Calculations on Rb2KPaO4 (P2/m, no. 10) with r²SCAN yield a ΔEf of -2.62 eV/atom.

Calculations on C2Cl4N3As (Cmcm, no. 63) with LDA (remark: doubtful: it includes the strain energy of another functional's geometry) yield a ΔEf of -0.16 eV/atom.

Calculations on Cs2HgHfCl6 (R-3m, no. 166) with r2SCAN+rVV10 yield a ΔEf of -2.06 eV/atom.

Calculations on FePt2Mn6 (C2/m) with r²SCAN (remark: not the ground state) yield a ΔEf of -0.18 eV/atom.

Calculations on PbVO2(SeO3)F (Pbca, no. 61) with PBE+U yield a ΔEf of -1.92 eV/atom.

Calculations on CuNiCoFeO4 (P21/m) with r2SCAN+U yield a ΔEf of -1.24 eV/atom.

Calculations on TiNb3Ir4Co4 (Imm2, no. 44) with SevenNet-0 (machine-learned potential) yield a ΔEf of -0.36 eV/atom.

With r²SCAN, we obtain for RhPtZnAl (P4mm) a ΔEf of -0.87 eV/atom.

With r²SCAN, we obtain for TaMn3 (R-3m, no. 166) a ΔEf of 0.07 eV/atom.

Calculations on SrRh2Sb2 (P4/nmm, no. 129) with r2SCAN+rVV10 yield a ΔEf of -0.78 eV/atom.

With RPA@r2SCAN, we obtain for GaS (R-3m) a ΔEf of -0.87 eV/atom. Experiment gives GaS (P63/mmc) a formation enthalpy of -209.2 kJ/mol (298.15 K).

Calculations on Nb5Ru (P4/mmm, no. 123) with r²SCAN yield a ΔEf of -0.16 eV/atom.